Computed values

compound & symmetry & functional & remark & magnetic moment per formula unit [μB] \\
\hline
FeMn3Pt4 & P4/mmm & PBEsol+SOC & not the ground state & 16.35 \\